Computed values

Calculations on CsNi₃Sn₅ (P4mm, no. 99) with r2SCAN meta-GGA yield a total magnetic moment of 0.00 μB/formula unit.